Simulation summary

crystal; space group; observed; theory; result
Nb3Ru5B2; P4/mbm, No. 127; -; r2SCAN meta-GGA; "density 10.08 g/cm³; cohesive energy 6.83 eV/atom; states at Fermi level 0.20 per eV per atom"
IrTeI; Pnma, No. 62; -; r²SCAN+rVV10; "density 8.57 g/cm³; cohesive energy 4.06 eV/atom"
Ba4Pd3Si5; R3, No. 146; -; GGA-PBEsol; "density 5.74 g/cm³; states at Fermi level 0.45 per eV per atom"
ThCuGe; P6_3/mmc, No. 194; -; r2SCAN meta-GGA; "density 9.77 g/cm³; cohesive energy 5.25 eV/atom"
K2Mn2OS2; I4/mmm, No. 139; -; r²SCAN+rVV10; "density 3.26 g/cm³; energy above competing phases 61 meV/atom; cohesive energy 3.99 eV/atom"
InBAs2; I-42d, No. 122; -; r2SCAN meta-GGA; "density 5.76 g/cm³; energy above competing phases 188 meV/atom; cohesive energy 3.65 eV/atom"
SeOCl2; Pnma, No. 62; -; r²SCAN+D4; "density 2.88 g/cm³; energy above competing phases 13 meV/atom"
Ti2PoS3; P-6m2, No. 187; -; rev-vdW-DF2; "density 5.34 g/cm³; states at Fermi level 1.00 per eV per atom"
GdYPb; P6_3/mmc, No. 194; -; r2SCAN meta-GGA; "density 8.70 g/cm³; energy above competing phases 27 meV/atom; cohesive energy 4.28 eV/atom; states at Fermi level 0.26 per eV per atom"
MgPtGa; F-43m; -; GGA-PBEsol; "density 8.70 g/cm³; states at Fermi level 0.44 per eV per atom"
PbF4 (lead tetrafluoride); I4_1/amd, No. 141; PbF4 (I4/mmm): density = 6.7 g/cm³, cohesive energy = 3.02 eV per atom (heats of formation); r2SCAN meta-GGA; "density 7.11 g/cm³; energy above competing phases -210 meV/atom; cohesive energy 3.33 eV/atom"
Cs3NbSe4; I-43m, No. 217; -; GGA-PBE; "density 3.91 g/cm³; cohesive energy 3.59 eV/atom"